compound  space group  method  plasma energy of the free electrons [eV]
Fe$_4$Ni  R$\bar{3}$m  r2SCAN, from the optical spectrum  6.80